Calculated properties

Ru2RhAl in P2/m by DFT-LDA → mean atomic volume 13.3 A^3/atom
trigonal SiTe2(0001)/rhombohedral AgInO2(01-12) interface by r²SCAN+rVV10 → shortest nearest-neighbour distance across the interface 3.05 angstrom, interface dipole potential step ΔV -0.296 eV